Calculated properties

At the r2SCAN+rVV10 level, CeTlI4 [C2/m, No. 12] shows an intralayer electron effective mass of 16 m_0, an electron DOS effective mass of 17 m_0, a Nc at 300 K of 1.8e+21 cm^-3, a spacing of the two lowest conduction bands in the spin channel of the CBM of 0.01 eV, an E_CBM(opposite spin) − E_CBM of 0.81 eV and a valence-band density-of-states effective mass of 20 m_0.
According to r2SCAN meta-GGA, GaInZnO4 [P2/m, No. 10] has a bulk elastic modulus of 177 GPa.
At the HSE06 hybrid DFT level, MnTl2Br5 [P4/mmm, No. 123] shows a computed E_gap of 0.0 eV.
At the r2SCAN meta-GGA level, Ga5RhCa [P4/mmm, No. 123] shows a Rh–Ga nearest-neighbor distance of 2.54 Å, a nearest-neighbour spacing d(Ga–Ga) of 2.68 Å and a Ca–Ga nearest-neighbor distance of 2.99 Å.
At the r2SCAN meta-GGA level, AlGa4Au3La2 [P-4m2, No. 115] shows a V/N of 21 Å3/atom.
At the r2SCAN meta-GGA level, Sc4P3S [Cmmm] shows an elastic constant C44 of 61.6 GPa, an elastic constant C55 of 97.3 GPa and an elastic constant C66 of 61.5 GPa.
According to r2SCAN meta-GGA, CaTiS3O12 [R3c, No. 161] (remark: signs depend on the cell's orientation) has an e15 coefficient of 0.12 C/m2, an e22 coefficient of 0.17 C/m2, an e31 coefficient of 0.19 C/m2 and an e33 coefficient of 0.29 C/m2.
According to r2SCAN+rVV10, HgGeTe [P3m1, No. 156] has a density of 8.19 g/cm³, an energy relative to the most stable decomposition products of 133 meV per atom, a cohesive energy of 2.40 eV atom⁻¹ and an electronic DOS g(EF) of 0.21 per eV per atom.
At the r2SCAN meta-GGA level, CoGeAs [P21/c] shows an elastic constant C44 of 126 GPa, an elastic constant C55 of 118 GPa, an elastic constant C66 of 25.1 GPa, an elastic constant C15 of 0.8 GPa, an elastic constant C25 of 0.6 GPa and an elastic constant C35 of -0.7 GPa.
According to r2SCAN meta-GGA, AuYOTe [Cmme, No. 67] has an elastic constant C11 of 157 GPa, an elastic constant C12 of 47.1 GPa, an elastic constant C13 of 58.3 GPa, an elastic constant C22 of 163 GPa, an elastic constant C23 of 44.2 GPa and an elastic constant C33 of 129 GPa.
At the r2SCAN meta-GGA level, AlAuNb4C2 [P-6m2, No. 187] (remark: metallic, and in good metals electrons carry most of the heat) shows a κel at 300 K from the Wiedemann–Franz relation of 25 W/m·K, a Pugh's ratio B/G of 1.91, a vl of 6.19 km/s, a S-wave velocity VS of 3.44 km/s, a vm of 3.83 km/s, a Debye temperature of 465 K and a minimum lattice thermal conductivity of 1.2 W/m·K.
At the r2SCAN meta-GGA level, a neutral Zn vacancy in BeZnGe2As4 [I-4] (Zn-rich) shows an unrelaxed E_form of 2.86 eV and a change in net magnetic moment of 0.0 μ_B.
At the r2SCAN meta-GGA level, Ti2Ga2La8O19 [Pm, No. 6] shows an electron effective mass along [010] of 1.8 m_0, an electron effective mass at 4° from the c axis of 3.7 m_0 and an electron effective mass at 4° from the normal to the bc plane of 4.8 m_0.
According to r2SCAN meta-GGA, SrCuNpSe4 [P21/m] has an average Bader charge of Sr of 1.53 e, an average Bader charge of Cu of 0.36 e, an average Bader charge of Np of 1.84 e and an average Bader charge of Se of -0.93 e.
According to r2SCAN meta-GGA, BiPt10Y [Pmmm, No. 47] has a bismuth 6p occupation number per atom of 2.6 and a bismuth 6p band centre (filled states only, Fermi level at zero) of -4.42 eV.
At the r2SCAN meta-GGA level, Ni2Au3Ca [P6/mmm, No. 191] shows a V/N of 18 Å3/atom.
According to r2SCAN+rVV10, Ag5Sr [P6/mmm, No. 191] has an elongation of the equilibrium crystal habit of 1.15, an equilibrium crystal shape (ECS) flatness of 1, a fraction of the Wulff shape covered by the predominant {hkl} family of 31 %, a weighted surface energy γ̄ (Wulff shape) of 1.04 J m-2, an E_f of a 5 nm nanoparticle of 0.010 eV atom⁻¹ and a sphericity of the equilibrium crystal shape of 0.97.
According to r2SCAN meta-GGA, BiPd15Fe4 [P4/mmm, No. 123] has a bismuth 6p occupation number per atom of 3.0 and a bismuth 6p band centre (filled states only, Fermi level at zero) of -4.66 eV.
At the r2SCAN+rVV10 shifted to the HSE06 gap level, SnPuRbI6 [P312, No. 149] shows a RI at 589 nm (polarization ⊥ c) of 2.11 and a nc(589 nm) of 2.04.
According to r2SCAN meta-GGA, Ca2SnS4 [Pbam] has an elastic constant C11 of 108 GPa, an elastic constant C12 of 44.2 GPa, an elastic constant C13 of 33.6 GPa, an elastic constant C22 of 83.2 GPa, an elastic constant C23 of 46.1 GPa and an elastic constant C33 of 110 GPa.
At the r2SCAN meta-GGA level, CoSr4N3 [C2/m, No. 12] (remark: the magnetic order is undecided) shows a magnetization M of 0.0 μB per atom.
At the r2SCAN meta-GGA level, Sr2Ca4As3F2 [I4/mmm] shows a Bader volume averaged over Sr sites of 21.3 Å3, a Bader volume averaged over Ca sites of 13.9 Å3, a Bader volume averaged over As sites of 45.2 Å3 and a Bader volume averaged over F sites of 14.0 Å3.
According to r2SCAN+U, CrVO4-type TiPO4 [Cmcm, No. 63] has a ΔE to next VB (same spin) of 2.26 eV.
According to r2SCAN+rVV10, Ba5In4Te4S7 [Imm2] (at 600 K) has a median group velocity of heat-carrying phonons along the direction of highest thermal conductivity of 1.2 km/s and a τ_median of heat carriers along the axis of largest κ of 4.7 ps.
At the r2SCAN+U level, CoRaO2Cl [Cmcm, No. 63] shows a density of 5.29 g/cm³ and a ΔEf with SOC of -2.070 eV atom⁻¹.
According to r2SCAN shifted to the HSE06 gap, NaErPO4F [C2/m, No. 12] has a n(0) of 1.64, a high-frequency dielectric constant ε∞ of 2.69, a 589 nm refractive index of 1.65, a Δn (long-wavelength limit) of 0.022, an optical anisotropy Δn (589 nm) of 0.023 and a reciprocal dispersive power of 77.
At the r2SCAN meta-GGA level, the (01-12) facet of huntite-type YGa3B4O12 [R32, No. 155] (outermost layer O, subsurface YBO (out of YGaB2O2) and O, from the bulk band edges) shows an E_vac − E_CBM of 1.9 eV.
At the r2SCAN+rVV10 level, amorphous Sn49In31Al20 oxide (remark: a learned potential made the glass) shows a harmonic vibrational heat capacity per unit mass at 500 K of 0.477 kJ/(kg K) and a harmonic vibrational heat capacity per unit mass at 600 K of 0.494 kJ/(kg K).
According to r2SCAN meta-GGA, In2ScY [Pmmm, No. 47] has a largest spin magnetic moment in an atom-centered sphere of 0.32 μ_B.
At the r2SCAN meta-GGA level, Co2Eu2O2SeS [P3m1, No. 156] shows a selenium site moment of -0.13 μ_B and a sulfur site moment of -0.14 μ_B.
According to r2SCAN+rVV10 with HSE06 band edges, Pb(001) on top of β-gallia-type Al2O3(100) has a Schottky barrier Φn of 2.55 eV.
According to r2SCAN meta-GGA, Ge3Sb4O12 [I-43d] has an elastic constant C11 of 81.2 GPa, an elastic constant C12 of 13.8 GPa and an elastic constant C44 of 40.0 GPa.